First-principles data

compound & space group & case & method & result & experimental value \\
\hline
C$_{28}$H$_{22}$Cd$_{3}$O$_{20}$P$_{4}$ & P$\bar{1}$ & - & hybrid DFT (HSE06) & calculated direct gap E$_{g}$^dir 4.49 eV; calculated energy gap including spin-orbit interaction 4.49 eV & - \\
rubidium potassium zinc fluoride (Rb2KZnF6) & I4/m & - & hybrid DFT (HSE06) & calculated direct gap E$_{g}$^dir 0.96 eV & - \\
C$_{8}$H$_{15}$Cl$_{3}$N$_{2}$O$_{4}$ & P2$_{1}$ & - & hybrid DFT (HSE06) & calculated direct gap E$_{g}$^dir 5.89 eV; calculated energy gap including spin-orbit interaction 5.88 eV & - \\
GeInO$_{3}$ & P$\bar{3}$1m & - & hybrid DFT (HSE06) & calculated direct gap E$_{g}$^dir 3.34 eV; calculated energy gap including spin-orbit interaction 3.32 eV & - \\
CeCs$_{3}$Te$_{6}$Y$_{2}$ & C2/m & - & hybrid DFT (HSE06) & calculated direct gap E$_{g}$^dir 2.59 eV & - \\
C$_{11}$H$_{8}$N$_{2}$OPbS & P$\bar{1}$ & - & hybrid DFT (HSE06) & calculated direct gap E$_{g}$^dir 3.13 eV; calculated energy gap including spin-orbit interaction 3.04 eV; calculated smallest direct gap including spin–orbit coupling (SOC) 3.08 eV & - \\
rhombohedral Sb2Se3 & R-3m & - & hybrid DFT (HSE06) & calculated direct gap E$_{g}$^dir 0.33 eV & Sb2Se3 (Pnma): smallest direct gap 1.22 eV \\
MnNbO$_{4}$ & P2/c & - & hybrid DFT (HSE06) & calculated direct gap E$_{g}$^dir 2.05 eV & - \\
IKO$_{4}$ & I4$_{1}$/a & - & HSE06+D3 & calculated direct gap E$_{g}$^dir 4.61 eV & - \\
C10H32CuN2O14P4 & P-1 & - & hybrid DFT (HSE06) & calculated direct gap E$_{g}$^dir 4.88 eV & - \\
C$_{26}$H$_{18}$N$_{4}$ & P$\bar{1}$ & - & hybrid DFT (HSE06) & calculated direct gap E$_{g}$^dir 1.13 eV; calculated energy gap including spin-orbit interaction 1.13 eV & - \\
ClEu$_{6}$F$_{13}$ & P2$_{1}$/m & - & hybrid DFT (HSE06) & calculated direct gap E$_{g}$^dir 0.12 eV & - \\
BaCu2S2 & Pnma & - & hybrid DFT (HSE06) & calculated direct gap E$_{g}$^dir 2.07 eV; calculated energy gap including spin-orbit interaction 2.07 eV & band gap 2.3 eV (α) \\
Cl$_{6}$Co$_{2}$CsTl & C2/c & - & r²SCAN+U+rVV10 & calculated direct gap E$_{g}$^dir 2.81 eV; calculated energy gap including spin-orbit interaction 2.77 eV & - \\
KO$_{5}$S$_{2}$Ti$_{2}$Y$_{2}$ & P4/mmm & - & hybrid DFT (HSE06) & calculated direct gap E$_{g}$^dir 0.73 eV & - \\
In3WO7 & P1 & - & r²SCAN+U & calculated direct gap E$_{g}$^dir 1.05 eV; calculated energy gap including spin-orbit interaction 1.03 eV & - \\
Br$_{2}$OTa & C2/m & - & hybrid DFT (HSE06) & calculated direct gap E$_{g}$^dir 1.99 eV; calculated energy gap including spin-orbit interaction 1.76 eV; calculated smallest direct gap including spin–orbit coupling (SOC) 1.97 eV & - \\
AcN$_{3}$Np & R$\bar{3}$c & - & hybrid DFT (HSE06) & calculated direct gap E$_{g}$^dir 1.87 eV & - \\
Cu$_{3}$O$_{16}$P$_{4}$Sn & Pm & - & hybrid DFT (HSE06) & calculated direct gap E$_{g}$^dir 1.55 eV; calculated energy gap including spin-orbit interaction 1.44 eV & - \\
zinc-blende CdTe & - & using the r2SCAN-rVV10 relaxed structure & B3LYP & calculated direct gap E$_{g}$^dir 1.75 eV & band gap 1.45 eV (bulk) \\
LiMo$_{2}$NpO$_{8}$ & C2 & - & hybrid DFT (HSE06) & calculated direct gap E$_{g}$^dir 1.62 eV & - \\
Pb2ThF8 & C2/m & - & hybrid DFT (HSE06) & calculated direct gap E$_{g}$^dir 6.69 eV; calculated energy gap including spin-orbit interaction 6.07 eV; calculated smallest direct gap including spin–orbit coupling (SOC) 6.23 eV & - \\
HfO$_{6}$ScTa & P4$_{2}$nm & - & hybrid DFT (HSE06) & calculated direct gap E$_{g}$^dir 5.19 eV; calculated energy gap including spin-orbit interaction 5.09 eV; calculated smallest direct gap including spin–orbit coupling (SOC) 5.14 eV & - \\
Ag3VO4 & I-42m & - & hybrid DFT (HSE06) & calculated direct gap E$_{g}$^dir 2.45 eV; ρ$_{calc}$ 5.85 g cm⁻³; signed distance to the hull of all other phases (positive above) 10 meV per atom & - \\